Calculations on BiVO3 (P21/c) with r²SCAN+U yield a single-crystal elastic constant C44 of 92.5 GPa, a single-crystal elastic constant C55 of 63.8 GPa, a single-crystal elastic constant C66 of 73.0 GPa, a single-crystal elastic constant C15 of 10.9 GPa, a single-crystal elastic constant C25 of -1.6 GPa and a single-crystal elastic constant C35 of -0.3 GPa.
With DFT-r2SCAN, we obtain for hexagonal Y3Rh9Zn3Si2 (#189) a Si 3p PDOS per atom integrated over occupied states of 2.7 and an occupied Si 3p band centre relative to E_F of -4.27 eV.
With DFT (LDA), we obtain for PtAl7 (Fm-3m) a theoretical energy band gap of 0.00 eV.
With DFT-r2SCAN, we obtain for La2Pd3Zn4Sn (P-4m2) a La 5d PDOS per atom integrated over occupied states of 2.3, an occupied La 5d band centre relative to E_F of -2.37 eV, a La 4f PDOS per atom integrated over occupied states of 0.2, an occupied La 4f band centre relative to E_F of -1.75 eV, a Pd 4d PDOS per atom integrated over occupied states of 9.5 and an occupied Pd 4d band centre relative to E_F of -3.21 eV.
Calculations on Pt(111) on a Ca3PN(100) substrate, lattice match 3 with r²SCAN+rVV10 (remark: this method failed a lab check: work of separation) yield a work of separation (WoS) of 2.27 J m⁻².
With r²SCAN+rVV10, we obtain for triclinic Ag4MnO3S (#1) a net magnetization of 0.00 μ_B/atom.
With DFT-r2SCAN, we obtain for orthorhombic Mg3Pt4In4 (#71) a shortest Pt–In distance of 2.71 angstrom and a shortest Mg–Pt distance of 2.77 angstrom.
With DFT-HSE06, we obtain for trigonal Ca3Al3Sn2SbO14 (#150) a ΔH_f of -2.48 eV per atom.
Calculations on Al4CO4 (Cmc21) with DFT-r2SCAN (remark: signs depend on the cell's orientation) yield a piezoelectric stress coefficient e15 of -0.29 C/m2, a piezoelectric stress coefficient e24 of 0.20 C/m2, a piezoelectric stress coefficient e31 of -0.50 C/m2, a piezoelectric stress coefficient e32 of -0.03 C/m2 and a piezoelectric stress coefficient e33 of -0.09 C/m2.
With DFT-r2SCAN, we obtain for monoclinic CaSn2F6 (#15) a m_e* of 2.50 mₑ.
Calculations on tetragonal Ti4Co (#87) with DFT-PBEsol yield an electronic density of states near the Fermi level (within about 0.4 eV) of 1.307 states/eV per atom.
Calculations on tetragonal VCo2Ga3 (#123) with DFT-r2SCAN yield an unscreened Drude plasma frequency ħω_p of 2.83 eV, a smallest principal Drude plasma energy ħω_p of 2.21 eV, a ħω of the lowest plasmon of 17.45 eV, a LSPR quality factor −ε′/ε″ (λ = 633 nm) of 0.17, a solar-weighted absorptance of an optically thick sample of 43 % and a fraction of daylight transmitted by a 10-nm-thick film of 23 %.
Calculations on monoclinic C14H10N2O (#4) with r²SCAN+rVV10 yield an electron effective mass for density of states calculations of 6.3 mₑ, a conduction band effective density of states N_c at room temperature of 4e+20 per cm³, an energy separation to the next conduction band of 0.00 eV, an effective mass of holes of 3.9 mₑ, a valence band DOS mass of 6.1 mₑ and a hole effective density of states (Nv) at room temperature of 3.8e+20 per cm³.
With r²SCAN+rVV10, we obtain for the (001) tetragonal CdSn2As2 surface (#141) a surface energy of 0.55 J m⁻².
With DFT-r2SCAN, we obtain for orthorhombic Y6MgZn5 (#71) an Y 4d contribution to N(E_F) in states per eV per Y atom of 1.34 and a Zn 3d contribution to N(E_F) in states per eV per Zn atom of 0.021.
Calculations on trigonal CaTiSeO6 (#149) with WC (remark: doubtful: it includes the strain energy of another functional's geometry) yield a ΔH_f of -2.09 eV per atom.